Computed values

Within GGA-PBEsol, AlNbTa (space group I4mm, #107) is found to have a D(E) averaged from about 0.2 eV below to about 0.2 eV above E_F of 1.013 states/eV per atom, a mean Fermi velocity ⟨v_F⟩ of 2.858 10⁵ m/s, an arithmetic mean of the Voigt and Reuss shear moduli of 58.42 GPa, a Young's modulus (Voigt–Reuss–Hill average) of 156.9 GPa, a single-crystal elastic constant C11 of 225.9 GPa and a single-crystal elastic constant C12 of 166.4 GPa.
Within mTASK, Co5Pd2Pt3 (space group P3m1, #156) (lattice fixed to that of Fe3Co5Pd2) is found to have a D(E) averaged from about 0.2 eV below to about 0.2 eV above E_F of 0.738 states/eV per atom, a spin polarization ratio near the Fermi energy of -65.45 % and a maximum local spin moment of 2.274 μ_B.
Within r²SCAN, Cu3Ru2 (space group I4/mmm, #139) is found to have a D(E) averaged from about 0.2 eV below to about 0.2 eV above E_F of 0.953 states/eV per atom, a ħω_p (directional average) of 6.456 eV, a Drude plasma frequency for light polarized in the basal plane of 7.554 eV, a Drude plasma energy ħω_p along the c axis of 3.304 eV, a direction-averaged ρλ of 6.002 10⁻¹⁶ Ω m² and a ρ_0λ within the basal plane of 4.419 10⁻¹⁶ Ω m².
Within r2SCAN+D3(BJ), 2H-NbS2 (space group P63/mmc) (+2.25% biaxial strain in the (0001) plane, other dimensions held) is found to have a D(E) averaged from about 0.2 eV below to about 0.2 eV above E_F of 0.980 states/eV per atom, a strain energy E_s of 14.28 meV per atom and a half-trace of the in-plane stress tensor (compression negative) of 5.309 GPa.
Within r2SCAN+rVV10, NbCo2B4 (space group Immm) is found to have a D(E) averaged from about 0.2 eV below to about 0.2 eV above E_F of 0.249 states/eV per atom.
Al7Cu2 (space group P-31m, #162) (lattice fixed to that of Ag2Al7) was studied in optB88-vdW (remark: doubtful), where its D(E) averaged from about 0.2 eV below to about 0.2 eV above E_F equals 0.362 states/eV per atom.
Au2HfMg (space group Fm-3m, #225) was studied in SCAN+rVV10, where its D(E) averaged from about 0.2 eV below to about 0.2 eV above E_F equals 0.449 states/eV per atom and its mean Fermi velocity ⟨v_F⟩ equals 7.396 10⁵ m/s.
CoNiP4W2 (space group P-3m1, #164) (shear strain of +4.5% between the [0001] and [1-100] directions) was studied in r²SCAN, where its D(E) averaged from about 0.2 eV below to about 0.2 eV above E_F equals 0.309 states/eV per atom, its strain energy E_s equals 13.79 meV per atom and its shear stress component equals 7.476 GPa.
Within LDA, Cu3Au-type Cu3Pt is found to have a D(E) averaged from about 0.2 eV below to about 0.2 eV above E_F of 0.449 states/eV per atom.
Within GGA-PBEsol, a Ru5YZr4(110) slab (space group P4/mmm, #123) (9.2 Å thick) is found to have a D(E) averaged from about 0.2 eV below to about 0.2 eV above E_F of 0.901 states/eV per atom.
Within HSE06, PbMoSe3Te (space group Pm) is found to have a D(E) averaged from about 0.2 eV below to about 0.2 eV above E_F of 0.357 states/eV per atom.
CGeSn2 (space group P63mc, #186) was studied in LDA+SOC, where its D(E) averaged from about 0.2 eV below to about 0.2 eV above E_F equals 0.204 states/eV per atom.
AgS2Te (space group Pmn21, #31) (biaxially strained by +1% in the (010) plane) was studied in GGA-PBEsol (remark: doubtful: the average over energy may be far from the value at the Fermi level itself, and can even change the other way), where its D(E) averaged from about 0.2 eV below to about 0.2 eV above E_F equals 0.241 states/eV per atom.
Within HSE06, CaPt2Ge2 (space group I4/mmm) is found to have a D(E) averaged from about 0.2 eV below to about 0.2 eV above E_F of 0.394 states/eV per atom.
C3CrTiW (space group P3m1, #156) (lattice fixed to that of TiWTaC3) was studied in r²SCAN, where its D(E) averaged from about 0.2 eV below to about 0.2 eV above E_F equals 0.285 states/eV per atom, its spin polarization ratio near the Fermi energy equals 21.77 % and its maximum local spin moment equals 2.388 μ_B.
Within HISS+SOC, Au2LaLi2 (space group I4/mmm, #139) (biaxially strained by -0.8% in the (001) plane) is found to have a D(E) averaged from about 0.2 eV below to about 0.2 eV above E_F of 0.374 states/eV per atom.
AlCoTi (space group P-62m, #189) was studied in PBEsol+SOC, where its D(E) averaged from about 0.2 eV below to about 0.2 eV above E_F equals 0.546 states/eV per atom, its maximum local spin moment equals 0.260 μ_B and its highest atom-resolved orbital moment m_L in absolute value equals 0.004 μ_B.
Within GGA-PBEsol, MnPd3Al4 (space group P4/mmm) is found to have a D(E) averaged from about 0.2 eV below to about 0.2 eV above E_F of 0.485 states/eV per atom, a spin polarization ratio near the Fermi energy of -37.74 %, an arithmetic mean of the Voigt and Reuss shear moduli of 64.21 GPa, a Young's modulus (Voigt–Reuss–Hill average) of 170.6 GPa, a single-crystal elastic constant C11 of 221.9 GPa and a single-crystal elastic constant C12 of 146.5 GPa.
CaIrO3 (space group P6322, #182) was studied in HISS, where its D(E) averaged from about 0.2 eV below to about 0.2 eV above E_F equals 0.370 states/eV per atom.
F6PtRb (space group R-3, #148) (lattice fixed to that of KPtF6) was studied in HSE12, where its D(E) averaged from about 0.2 eV below to about 0.2 eV above E_F equals 0.690 states/eV per atom.
IrSe4Sn (space group C2/m, #12) ((100)-plane biaxial strain: +1.6%, cell clamped out of plane) was studied in optB86b-vdW, where its D(E) averaged from about 0.2 eV below to about 0.2 eV above E_F equals 0.673 states/eV per atom.
Rh4AuIn3 (space group P4/mmm) was studied in GGA-PBEsol, where its D(E) averaged from about 0.2 eV below to about 0.2 eV above E_F equals 0.561 states/eV per atom.
Ru3Zn (space group P4/mmm, #123) (lattice fixed to that of Co3Zn) was studied in r2SCAN+SOC, where its D(E) averaged from about 0.2 eV below to about 0.2 eV above E_F equals 0.830 states/eV per atom.
Within TM, Al2Pt3RhY2 (space group P3m1, #156) is found to have a D(E) averaged from about 0.2 eV below to about 0.2 eV above E_F of 0.496 states/eV per atom.